Calculated properties

Calculations on monoclinic Ca₄PBiBr₂ in P2/m, monoclinic with DFT (PBEsol) (remark: without LO-TO splitting) yield a top optical phonon of 251 cm-1.
With r2SCAN+U shifted to the HSE06 gap, we obtain for Li4MnPdO6 in C2 a refractive index at 589 nm (perpendicular to the ab plane) of 2.30, a refractive index at 589 nm (along b) of 2.50 and a refractive index at 589 nm (along a) of 2.52.
With r2SCAN meta-GGA, we obtain for TaPt in Pmma (+2% uniaxial strain along [001], other dimensions held) a lowest optical phonon at the zone centre (negative if imaginary) of 51.40 cm⁻¹.
Calculations on MnAl4 in Cm with r2SCAN meta-GGA yield an elastic constant (C11) of 211 GPa, an elastic constant (C12) of 52.4 GPa, an elastic constant (C13) of 29.7 GPa, an elastic constant (C22) of 180 GPa, an elastic constant (C23) of 36.0 GPa and an elastic constant (C33) of 207 GPa.
With r2SCAN meta-GGA, we obtain for tetragonal PtCu₆Zn in P4/mmm, tetragonal a unscreened plasma energy of free electrons of 6.16 eV, a least unscreened plasma energy over polarisations of 6.03 eV, a plasmonic quality −ε1/ε2 at 633 nm of 1.0, a sunlight absorbed by an opaque piece of 25 %, a daylight through a 10 nm film of 32 % and a width of hyperbolic range of 0.00 eV.
Calculations on tetragonal TiV₅Mn₄ in P4/mmm, tetragonal with r2SCAN meta-GGA yield a site moments (Ti) of 0.03 μB.
Measurements on MgBr2 (P-3m1) find a formation enthalpy of -524.3 kJ/mol, or -1.811 eV/atom (hexagonal, 298 K). With r2SCAN+rVV10, we obtain for trigonal magnesium bromide (MgBr₂) in P3̄m1, trigonal an energy of formation of -1.71 eV/atom.
Calculations on tetragonal Mg₅Zn₄Al₄ in I4/m, tetragonal with DFT (PBEsol) yield a volume of 18.0 Å³/atom.
With r2SCAN meta-GGA, we obtain for trigonal Ti₄In₂ON in P3̄m1, trigonal an elastic constant (C11) of 256 GPa, an elastic constant (C12) of 79.8 GPa, an elastic constant (C13) of 114 GPa, an elastic constant (C33) of 244 GPa, an elastic constant (C44) of 86.9 GPa and an elastic constant (C14) of -11.7 GPa.
With r2SCAN meta-GGA, we obtain for orthorhombic Ga₂Ge₂S₅ (0 1 0) in Pna2₁, orthorhombic a surface energy of 0.35 J/m2.
With r2SCAN meta-GGA, we obtain for orthorhombic CaMg(TeO₃)₂ in Pnma, orthorhombic an energy of formation of -1.96 eV/atom.
With r2SCAN + spin-orbit coupling, we obtain for p-type carriers in trigonal Hg₅SeS₄ in P3m1, trigonal (remark: The undoped crystal's own electrons and holes change the coefficient by 10 μV/K or more up to 10¹⁹ per cm³ at 300 K, up to 10²⁰ at 600 K and up to 10²⁰ at 900 K, and the second set's often at heavier doping and lower temperature too. Those values, of which some even have their sign reversed, hang on the gap, and on giving electrons and holes the same relaxation time. r2SCAN can close a real gap) a Seebeck coefficient at 300 K (doping 1e+18 per cm³) of -92 μV/K, a Seebeck coefficient at 300 K (doping 1e+20 per cm³) of 100 μV/K and a Seebeck coefficient at 300 K (doping 1e+21 per cm³) of 39 μV/K.
With PBEsol+D3(BJ), we obtain for tetragonal CsNa₂SbSe₄ in I4̄2m, tetragonal a theoretical smallest direct gap of 1.779 eV.
Calculations on electrons in the conduction band of monoclinic AsTeSe₃ in P2₁/m, monoclinic with r2SCAN + spin-orbit coupling (remark: The undoped crystal's own electrons and holes change the coefficient by 10 μV/K or more up to 10²¹ per cm³ at 300 K, up to 10²¹ at 600 K and up to 10²¹ at 900 K, and the second set's often at heavier doping and lower temperature too. Those values, of which some even have their sign reversed, hang on the overlap, and on giving electrons and holes the same relaxation time. r2SCAN can close a real gap. HSE06 gives these bands no gap) yield a Seebeck coefficient at 900 K (doping 1e+18 per cm³) of 2 μV/K, a Seebeck coefficient at 900 K (doping 1e+19 per cm³) of 2 μV/K, a Seebeck coefficient at 900 K (doping 1e+20 per cm³) of 2 μV/K and a Seebeck coefficient at 900 K (doping 1e+21 per cm³) of 4 μV/K.
Calculations on monoclinic Ca₂Co₂As₂N in C2/m, monoclinic with r2SCAN meta-GGA yield an electrons per atom (filled shells, N 2p) of 4.4 and a band centre from the Fermi level (filled shells, N 2p) of -4.70 eV.
Calculations on rhombohedral KNa₂IrBr₆ in R3, rhombohedral with r2SCAN+rVV10 yield a distance to the next valence band of 0.00 eV.
With HSE06 hybrid DFT, we obtain for KCu2As in I41/amd a theoretical least direct gap of 1.42 eV.
With r2SCAN meta-GGA, we obtain for orthorhombic Mn₅B₆ (1 0 1) in Cmmm, orthorhombic a surface energy of 2.40 J/m2.
Calculations on tetragonal MgRuIr₆ in P4/mmm, tetragonal with r2SCAN meta-GGA yield a states at the Fermi level per eV per atom of its element (Ru 4d) of 0.75 and a states at the Fermi level per eV per atom of its element (Ir 5d) of 0.70.
Calculations on HfS3 in P21/m (+2% uniaxial strain along [100]) with PET-OMat-S+D3(BJ) (machine-learned potential) yield a lowest optical phonon at the zone centre (negative if imaginary) of 62.16 cm⁻¹.
Calculations on trigonal Ti₆O in P3̄1m, trigonal with r2SCAN meta-GGA yield a phonon-limited resistivity at 300 K along the best direction of 42.33 μΩ cm.
Calculations on half-Heusler ScPdBi with HSE06 hybrid DFT yield a theoretical band gap of 0.35 eV.
With r2SCAN+rVV10, we obtain for tetragonal MgF₂(100) on TiO₂(100) (P4₂/mnm), fit 2 a work of separation of 2.01 J/m², a shortest distance across of 2.03 Å and an interface dipole of 0.243 eV.
Calculations on orthorhombic PtCu₂Al₆ in Immm, orthorhombic with r2SCAN meta-GGA yield an elastic constant (C11) of 191 GPa, an elastic constant (C12) of 86.3 GPa, an elastic constant (C13) of 67.5 GPa, an elastic constant (C22) of 181 GPa, an elastic constant (C23) of 86.4 GPa and an elastic constant (C33) of 195 GPa.